Simulation summary

crystal  space group  theory  result
Al$_{2}$CO  No. 115  PBEsol  cell volume V (4 atoms) 44.51 Å³; volume per atom 11.13 Å³
In4PAs2Sb  Amm2  GFN1-xTB (tight binding)  cell volume V 460.2 Å³; number of formula units Z 2
PbCd4Se5  Imm2  PBEsol+D3(BJ)  cell volume V 595.4 Å³; number of formula units Z 2
Li$_{5}$NCl$_{2}$  No. 166  r2SCAN  cell volume V (hexagonal axes) 324.7 Å³; number of formula units Z 3
MoO$_{2}$(OH)$_{2}$·H$_{2}$O  No. 7  r2SCAN+rVV10  cell volume V (Z = 2) 197.0 Å³; volume per atom 9.850 Å³
ScFeC$_{2}$  No. 38  PBEsol  cell volume V (8 atoms) 82.18 Å³
Ti$_{2}$Co$_{4}$IrPt  No. 123  r2SCAN  cell volume V 98.99 Å³; number of formula units Z 1
TiO$_{2}$  No. 72  MACE-MPA-0 (machine-learned potential)  cell volume V (36 atoms) 730.5 Å³